Simulation summary

1. CuFe<sub>2</sub>(AsO<sub>4</sub>)<sub>2</sub>(OH)<sub>2</sub> (space group P-1): r2SCAN+U total magnetic moment per atom 0.00 Bohr magnetons per atom
2. Mn<sub>3</sub>Zn<sub>2</sub>Al (space group Cmmm): DFT-HSE06 volume 15.5 Å³ per atom